First-principles data

When monoclinic CuIn5Te8 in No. 5 is calculated with the study of doping limits (r²SCAN+rVV10, against HSE06's band edges), the n-type doping limit (E_CBM − EF) is 0.03 eV and the p-type pinning level E_pin − E_VBM is 0.15 eV.